DFT results

## lanthanum tin sulfide LaSn$_2$S$_4$ [Cmcm]
HSE06 results
bandgap calculated with spin–orbit coupling (SOC): 0.00 eV